DFT results

| formula | symmetry | system | theory | result |
|---|---|---|---|---|
| FrBiF6 | R-3 | - | PET-MAD-S 1.6 (machine-learned potential) | heat of formation -2.44 eV atom⁻¹ |
| CoMnWO6 | P-31c | at 600 K | r2SCAN+U | phonon frequency at 50% of cumulative κ_lat (grain size 100 nm) 72 cm^-1; phonon frequency at 90% of cumulative κ_lat (grain size 100 nm) 310 cm^-1 |
| Ta6Co7 | R-3m | (10-11) facet, 4.1 Å film | DFT-PBEsol | DOS near EF (about ±0.2 eV) 1.269 states/eV per atom |
| Cr2SeSBr2 | Pmm2 | - | r2SCAN+rVV10 | effective mass of holes within the layers 0.44 m₀; mh* (DOS) 1.3 m₀; effective DOS Nv (T = 300 K) 3.6e+19 per cm³; separation of the two highest valence bands in the VBM spin channel 0.18 eV; absolute energy difference between the majority- and minority-spin VBMs 0.17 eV |
| MgCdTe2 | Pmn21 | (010) facet, outermost layer MgTe, subsurface MgTe, from the bulk band edges | r2SCAN+rVV10 | E_vac − E_VBM 5.84 eV |
| HfWB2 | Amm2 | - | DFT-r2SCAN | color coordinate L* 79; CIE a* 0.00; CIELAB b* 8; colour coordinate C* (CIELAB) 8 |
| orthorhombic SiAs2 | - | - | r2SCAN and r2SCAN+rVV10 | highest polar longitudinal optical phonon frequency 445 cm^-1 |
| HfOS | P213 | holes | r2SCAN + spin-orbit coupling | max. power factor/τ (T = 300 K) 6.7 ×10¹⁰ W/(m K² s); max. power factor/τ (T = 600 K) 22 ×10¹⁰ W/(m K² s); max. power factor/τ (T = 900 K) 38 ×10¹⁰ W/(m K² s) |
| Mo4Cr5 | I4/mmm | - | SCAN | DOS near EF (about ±0.4 eV) 0.719 states/eV per atom |
| Li2C2 | Immm | - | r2SCAN, averaged at 300 K, over all directions | average hole effective mass 2.16 m₀ |
| Hf5Si4 | P41212 | - | DFT-r2SCAN | bulk elastic modulus 153 GPa |
| BaGe2As2 | P42mc | - | HSE06 + spin-orbit coupling | thermoelectric power of the undoped crystal parallel to the a axis at 600 K -89 μV K⁻¹; thermoelectric power of the undoped crystal parallel to the a axis at 900 K -68 μV K⁻¹; undoped thermopower at 600 K with ∇T along c 210 μV K⁻¹; undoped thermopower at 900 K with ∇T along c 188 μV K⁻¹ |
| K2NiF4-type Sr2MnO4 | - | - | r2SCAN+U | theoretical smallest direct gap 1.22 eV |
| cubic perovskite CsYbF3 | - | (110) facet, outermost layer CsYbF, subsurface 2 F | DFT-r2SCAN | E_vac − EF 1.85 eV |
| Sr2CaSnSe4 | P2/m | at 300 K | r2SCAN+rVV10 | lattice component of thermal conductivity (κl) 2.4 W m-1 K-1; isotopically pure lattice thermal conductivity 2.4 W m-1 K-1; phonon thermal conductivity for a grain size of 100 nm 1.8 W m-1 K-1; lattice contribution to the thermal diffusivity 1.7 mm²/s; volumetric heat capacity at constant volume 1.41 MJ/(m³ K); heat-capacity-weighted mean anharmonic linewidth relative to frequency (%) 3.1 |
| Tl2MnCrF6 | I4/mmm | - | r2SCAN+U | magnetization M 0.00 μB/atom |